{"formula": "ZnO", "sg": "F-43m", "xc": "RPBE", "volume of the unit cell [Å³]": 101.4, "number of atoms in the cell": 8, "volume per atom [Å³]": 12.68}
{"formula": "Ir2Au", "sg": "Fd-3m", "xc": "r2SCAN-L", "volume of the unit cell (24 atoms) [Å³]": 405.1}
{"formula": "Ti3FeRh2", "sg": "P4/mmm", "xc": "GGA-PBEsol", "volume of the unit cell [Å³]": 82.41, "number of formula units Z": 1, "volume per atom [Å³]": 13.74}
{"formula": "vacancy-ordered double perovskite Rb2MoBr6", "xc": "r²SCAN", "volume of the unit cell [Å³]": 1179, "number of formula units Z": 4}
{"formula": "Mn2Te2Se", "sg": "C2/c", "xc": "r2SCAN+rVV10", "volume of the unit cell (Z = 4) [Å³]": 526.6}
{"formula": "Sc2SnN", "sg": "P-3m1", "xc": "r²SCAN", "volume of the unit cell [Å³]": 68.40, "number of formula units Z": 1}
{"formula": "GeBi2Se2Te2", "sg": "R-3m", "xc": "r²SCAN", "volume of the unit cell (hexagonal axes) [Å³]": 603.6, "number of atoms in the cell": 21}
{"formula": "BaCuNiF7", "sg": "C2", "xc": "PBE+U", "volume of the unit cell [Å³]": 533.6, "number of formula units Z": 4, "volume per atom [Å³]": 13.34}
{"formula": "Ti2MoAl5", "sg": "Pmm2", "xc": "HSE06", "volume of the unit cell [Å³]": 123.9, "number of formula units Z": 1, "volume per atom [Å³]": 15.48}
{"formula": "Ga4C", "sg": "R-3m", "xc": "SevenNet-l3i5 (machine-learned potential)", "volume of the unit cell (hexagonal axes) [Å³]": 881.7, "number of formula units Z": 9}
{"formula": "TaSi7C8", "sg": "P3m1", "xc": "GFN1-xTB (tight binding)", "volume of the unit cell (Z = 1) [Å³]": 185.8}
{"formula": "TaRhIrAl", "sg": "Pmmm", "xc": "r²SCAN", "volume of the unit cell [Å³]": 59.72, "number of formula units Z": 1}
{"formula": "Sc3Pt7Si4", "sg": "C2/m", "xc": "r²SCAN", "volume of the unit cell (Z = 2) [Å³]": 444.6, "volume per atom [Å³]": 15.88}
{"formula": "ScInGa2O6", "sg": "R3", "xc": "GGA-PBE", "volume of the unit cell (hexagonal axes, 30 atoms) [Å³]": 339.8}
{"formula": "InAl3P2As2", "sg": "R3m", "xc": "GFN1-xTB (tight binding)", "volume of the unit cell (hexagonal axes, 24 atoms) [Å³]": 544.1}
{"formula": "Cr2Ge", "sg": "P-3m1", "xc": "r²SCAN", "volume of the unit cell (Z = 1) [Å³]": 45.69}
{"formula": "Ba3VO6", "sg": "Cmc21", "xc": "r²SCAN", "volume of the unit cell [Å³]": 791.2, "number of formula units Z": 4}
{"formula": "LaCuSb2", "sg": "P4/nmm", "xc": "r2SCAN+rVV10", "volume of the unit cell [Å³]": 197.9, "number of atoms in the cell": 8}
{"formula": "Na4CuBr5", "sg": "R3m", "xc": "GGA-PBEsol", "volume of the unit cell (hexagonal axes, Z = 3) [Å³]": 933.1}
{"formula": "Ag2HgGeSe3S", "sg": "Cm", "xc": "r2SCAN+rVV10", "volume of the unit cell [Å³]": 399.2, "number of atoms in the cell": 16, "volume per atom [Å³]": 24.95}
{"formula": "CdBe2Ge2", "sg": "P4/nmm", "xc": "LDA", "volume of the unit cell [Å³]": 148.5, "number of formula units Z": 2}
{"formula": "Ba3Ta2Se9", "sg": "P21/c", "xc": "PBE+D3", "volume of the unit cell [Å³]": 1557, "number of atoms in the cell": 56}
{"formula": "Li2VF5", "sg": "C2/c", "xc": "PBE+U", "volume of the unit cell [Å³]": 355.2, "number of atoms in the cell": 32}
{"formula": "Co4NiAg", "sg": "Amm2", "xc": "PET-OMat-S (machine-learned potential)", "volume of the unit cell [Å³]": 144.1, "number of atoms in the cell": 12}